First-principles data

At the r²SCAN level, ordered Zr2.5Ti0.5N in Pmma, No. 51 shows a crystal density of 6.35 g/cm^3, an energy relative to the most stable decomposition products of 6 meV/atom, a cohesive energy per atom of 6.39 eV/atom and a DOS(E_F) of 0.50 per eV per atom.